formula, symmetry, case, functional, G0W0 class margin [eV]
NaMgHgSbTe, P3m1, start: HSE06, G0W0 from HSE06 with spin-orbit coupling, 0.06